Simulation summary

PdY<sub>6</sub>Br<sub>10</sub> [#2], S replacing Br, Wyckoff position 2i (0.45, 0.82, 0.09), at the chemical potential limit that most favours the defect
functional: r2SCAN+rVV10 with HSE06 band edges
remark: further charges may be stable
defect formation energy ΔH<sub>D</sub>,q (q = -1, E<sub>F</sub> = E<sub>V</sub>): 0.94 eV

VAlO<sub>4</sub> [#12], interstitial Al, Δμ at the growth limit of lowest defect ΔH<sub>f</sub>
functional: r2SCAN with HSE06 band edges
defect formation energy ΔH<sub>D</sub>,q (q = +3, E<sub>F</sub> = E<sub>V</sub>): -3.86 eV
defect formation energy ΔH<sub>D</sub>,q (q = +2, E<sub>F</sub> = E<sub>V</sub>): -1.69 eV
defect formation energy ΔH<sub>D</sub>,q (q = +1, E<sub>F</sub> = E<sub>V</sub>): 0.99 eV
defect formation energy ΔH<sub>D</sub>,q (q = 0, E<sub>F</sub> = E<sub>V</sub>): 3.69 eV

MgGeN<sub>2</sub> [#122], Sb replacing Ge, in equilibrium with the host's decomposition products
functional: r2SCAN with HSE06 band edges
defect formation energy ΔH<sub>D</sub>,q (q = +1, E<sub>F</sub> = E<sub>V</sub>): -0.03 eV

TaInSr<sub>2</sub>O<sub>6</sub> [#12], vacancy on the Ta sublattice, Δμ at the growth limit of lowest defect ΔH<sub>f</sub>
functional: r2SCAN with HSE06 band edges
remark: further charges may be stable
defect formation energy ΔH<sub>D</sub>,q (q = -3, E<sub>F</sub> = E<sub>V</sub>): 13.13 eV
defect formation energy ΔH<sub>D</sub>,q (q = -4, E<sub>F</sub> = E<sub>V</sub>): 15.37 eV
defect formation energy ΔH<sub>D</sub>,q (q = -5, E<sub>F</sub> = E<sub>V</sub>): 17.78 eV

tetragonal TiBaO<sub>3</sub>, S replacing O, 1b position, fractional coordinates 0.5, 0.5, 0.04, optimal growth conditions for forming the defect
functional: r2SCAN with HSE06 band edges
remark: By its imaginary polar vibration the perfect crystal would distort at 0 K, and these numbers are for the undistorted form
defect formation energy ΔH<sub>D</sub>,q (q = 0, E<sub>F</sub> = E<sub>V</sub>): 2.46 eV

Li5TlO4 [P42/nmc], O vacancy, site 8g at 0.25 0.64 0.02, in the growth that favours it most
functional: r2SCAN with HSE06 band edges
remark: further charges may be stable
defect formation energy ΔH<sub>D</sub>,q (q = +2, E<sub>F</sub> = E<sub>V</sub>): -1.98 eV
defect formation energy ΔH<sub>D</sub>,q (q = +1, E<sub>F</sub> = E<sub>V</sub>): -0.72 eV
defect formation energy ΔH<sub>D</sub>,q (q = 0, E<sub>F</sub> = E<sub>V</sub>): 0.93 eV

Sr2AlGeP [P21/m], Sr vacancy, site 2e at 0.18 0.25 0.4, in the growth that favours it most
functional: r2SCAN+rVV10 with HSE06 band edges
defect formation energy ΔH<sub>D</sub>,q (q = +2, E<sub>F</sub> = E<sub>V</sub>): 3.86 eV
defect formation energy ΔH<sub>D</sub>,q (q = 0, E<sub>F</sub> = E<sub>V</sub>): 3.46 eV
defect formation energy ΔH<sub>D</sub>,q (q = -2, E<sub>F</sub> = E<sub>V</sub>): 3.85 eV

Sn<sub>7</sub>TiO<sub>16</sub> [#71], vacancy on the Ti sublattice, Δμ at the growth limit of lowest defect ΔH<sub>f</sub>
functional: r2SCAN with HSE06 band edges
defect formation energy ΔH<sub>D</sub>,q (q = -4, E<sub>F</sub> = E<sub>V</sub>): 16.41 eV

chalcopyrite CdSiAs<sub>2</sub>, vacancy on the As sublattice, Δμ at the growth limit of lowest defect ΔH<sub>f</sub>
functional: r2SCAN with HSE06 band edges
defect formation energy ΔH<sub>D</sub>,q (q = -3, E<sub>F</sub> = E<sub>V</sub>): 6.06 eV

columbite-type MgV2O6 [Pbcn], V vacancy, in the growth that favours it most
functional: r2SCAN with HSE06 band edges
defect formation energy ΔH<sub>D</sub>,q (q = +1, E<sub>F</sub> = E<sub>V</sub>): 5.15 eV
defect formation energy ΔH<sub>D</sub>,q (q = 0, E<sub>F</sub> = E<sub>V</sub>): 5.97 eV
defect formation energy ΔH<sub>D</sub>,q (q = -1, E<sub>F</sub> = E<sub>V</sub>): 8.06 eV
defect formation energy ΔH<sub>D</sub>,q (q = -2, E<sub>F</sub> = E<sub>V</sub>): 10.36 eV
defect formation energy ΔH<sub>D</sub>,q (q = -4, E<sub>F</sub> = E<sub>V</sub>): 15.58 eV
defect formation energy ΔH<sub>D</sub>,q (q = -5, E<sub>F</sub> = E<sub>V</sub>): 19.24 eV

CaMg2As2 [P-3m1], Mg on Ca's site, in the growth that favours it most
functional: r2SCAN with HSE06 band edges
defect formation energy ΔH<sub>D</sub>,q (q = 0, E<sub>F</sub> = E<sub>V</sub>): 0.35 eV

distorted perovskite HfSrS<sub>3</sub>, Al replacing Hf, Δμ at the growth limit of lowest defect ΔH<sub>f</sub>
functional: r2SCAN with HSE06 band edges
remark: further charges may be stable
defect formation energy ΔH<sub>D</sub>,q (q = +3, E<sub>F</sub> = E<sub>V</sub>): -0.58 eV
defect formation energy ΔH<sub>D</sub>,q (q = +1, E<sub>F</sub> = E<sub>V</sub>): 1.10 eV
defect formation energy ΔH<sub>D</sub>,q (q = -1, E<sub>F</sub> = E<sub>V</sub>): 2.21 eV